With DFT (r2SCAN), we obtain for CuB3SeS3 [C2/m] a ΔHf of -0.35 eV atom⁻¹. Calculations on Ba3Eu3Ca2Mg4 [I4/mmm] with MACE-MPA-0 (machine-learned potential) (remark: not the ground state) yield an aggregate shear-wave velocity VS of 1.620 km s⁻¹ and a Debye temperature derived from elastic moduli of 155.7 K. Calculations on GaTeCl [Pnnm] with r2SCAN+rVV10 yield a c-axis hole effective mass of 0.20 m_e, a hole mass along the a-axis of 0.89 m_e and a hole mass along the b-axis of 2.7 m_e. Calculations on BiRhS2 [P3m1] with r2SCAN+rVV10 yield an interband ε2 at 3 eV of 15 and an interband ε2 at 5 eV of 6.2. Calculations on ZrAg on 6H-SiC(000-1) with r2SCAN with HSE06 band edges (remark: this method failed its lab check) yield a barrier height ΦBn of 1.66 eV and a barrier height ΦBp of 1.24 eV. With DFT (r2SCAN), we obtain for CaMg5Rh2 [Immm] an interband ε2 at 0.5 eV of 87, an interband ε2 at 0.75 eV of 44, an interband ε2 at 1 eV of 30, an interband ε2 at 1.25 eV of 26, an interband ε2 at 1.5 eV of 21 and an interband ε2 at 2 eV of 11. Calculations on hole transport in Cu2ZnSiS4 [Pc] with HSE06 + spin-orbit coupling yield a thermoelectric power at room temperature and a carrier density of 1e+18 cm⁻³ of 594 uV/K, a thermoelectric power at room temperature and a carrier density of 1e+19 cm⁻³ of 398 uV/K, a thermoelectric power at room temperature and a carrier density of 1e+20 cm⁻³ of 213 uV/K and a thermoelectric power at room temperature and a carrier density of 1e+21 cm⁻³ of 76 uV/K. Calculations on hexagonal GaS(0001) on top of rhombohedral CrCl3(0001) with r2SCAN+rVV10 yield a W_sep of 0.247 J/m², a shortest film–substrate distance of 3.72 Å and an interface dipole barrier of 0.0310 eV. With r2SCAN+rVV10, we obtain for a tetragonal ZnSnAs2(110)/tetragonal AlInP2(112) [zincblende (110)] junction, coincidence cell 3 (remark: not checked against measurements) a valence-band offset (film minus the substrate) of 0.70 eV and a conduction-band offset (film minus the substrate) of -0.83 eV. Calculations on TiTa2Fe3 [P4/mmm] with DFT (r2SCAN) yield a net magnetization of 0.28 T and a spin polarization P at the Fermi energy of 61 %. With r2SCAN+rVV10, we obtain for NbICl3 [Immm] an average Bader charge of Nb of 1.93 e, an average Bader charge of I of -0.26 e and an average Bader charge of Cl of -0.56 e. Calculations on ZrPd5 [C2/m] with DFT (r2SCAN) (remark: metallic, and in good metals electrons carry most of the heat) yield a ratio of bulk modulus to shear modulus of 2.73, a longitudinal acoustic velocity of 4.96 km s⁻¹, a transverse sound velocity of 2.46 km s⁻¹, a mean sound speed of 2.76 km s⁻¹, a Debye characteristic temperature of 328 K and a lower limit of lattice thermal conductivity of 0.88 W/(m K).